| crystal | symmetry | theory | result |
|---|---|---|---|
| AuPdCuSn | No. 119 | MACE-MPA-0 (machine-learned potential) | unit cell volume (Z = 2) 133.6 Å³; volume per atom 16.70 Å³ |
| CSi₃ | No. 8 | GGA-PBEsol | unit cell volume (24 atoms) 314.5 Å³ |
| MgZnPbSnTe₄ | No. 10 | BEEF-vdW | cell volume V 244.5 Å³; number of formula units Z 1 |
| TlPb₂Cl₄F₃ | No. 12 | r2SCAN+rVV10 | unit cell volume (Z = 2) 495.8 Å³ |
| CdZnS₂ | No. 160 | DFT-LDA | volume of the unit cell (hexagonal axes) 257.0 Å³; number of formula units Z 3 |
| AgAl₃ | No. 15 | HISS | unit cell volume (16 atoms) 266.0 Å³ |
| LuScPd | No. 189 | r²SCAN | volume of the unit cell (9 atoms) 197.8 Å³ |
| Li₂HgCl₄ | No. 121 | r2SCAN+rVV10 | unit cell volume (14 atoms) 330.4 Å³ |
| MgSnGe₂O₆ | No. 146 | DFT-LDA | volume of the conventional unit cell (hexagonal axes, 30 atoms) 380.5 Å³ |
| CaY₂P | No. 166 | GGA-PBEsol | cell volume V (hexagonal axes) 366.0 Å³; number of atoms in the cell 12; volume per atom 30.50 Å³ |
| CdZnPb₂As₄ | No. 82 | GGA-PBEsol | volume of the conventional unit cell 445.4 Å³; number of formula units Z 2 |
| HgZnSn2Sb4 | I-4 | GGA-PBEsol | volume of the conventional unit cell 521.7 Å³; number of atoms in the cell 16 |
| CsBa₂PI₂ | No. 187 | DFT-LDA | cell volume (Z = 1) 242.9 Å³ |
| In₂SnO₄ | No. 7 | r2SCAN+rVV10 | volume of the conventional unit cell 833.3 Å³; number of formula units Z 8; volume per atom 14.88 Å³ |
| Ru3Al5 | P2/m | HSE | volume of the unit cell 121.7 Å³; number of formula units Z 1 |
| BiRhI₆ | No. 5 | DFT-LDA | unit cell volume 548.5 Å³; number of atoms in the cell 16 |